DFT results

the learned potential PET-MAD, at its own relaxed structure and not DFT's run on Th4Pa3B3 (space group P63mc) finished: volume V after geometry optimisation with a machine-learned force field = 22.42 Å3/atom, MLIP formation energy (MLIP-relaxed structures) = -0.179 eV per atom, formation energy with respect to competing phases, with relaxations and energies from the same ML interatomic potential = 171 meV per atom
the learned potential PET-MAD, at its own relaxed structure and not DFT's run on AcPd₂Cd₂ intermetallic (space group I4/mmm) finished: volume V after geometry optimisation with a machine-learned force field = 22.82 Å3/atom, MLIP formation energy (MLIP-relaxed structures) = -0.607 eV per atom, formation energy with respect to competing phases, with relaxations and energies from the same ML interatomic potential = 1 meV per atom